trigonal AlGaN3Sc (space group P3m1, trigonal)
functional: r2SCAN meta-GGA
unit-cell volume (6 atoms): 72.31 Å³